Calculated properties

Formula  Space group  Functional  Interband absorption edge [eV]  Solar absorptance of an opaque sample [%]  T_lum (film thickness 10 nm) [%]  Spectral width of the hyperbolic regime [eV]  Mean interband ε″ (800–2500 nm)
Ru2ZnGa2  P4/mbm  r2SCAN  0.41  47  30  0.00  32
HfMoSn  I4mm  r2SCAN  0.53  45  15  0.00  23